{"formula": "Mo3S4 contact on AlGaAs2(001)", "xc": "r2SCAN meta-GGA", "interfacial energy [J/m²]": 0.63}
{"formula": "orthorhombic RuNbSi2", "sg": "Pbam", "xc": "r2SCAN meta-GGA", "incompressibility [GPa]": 222}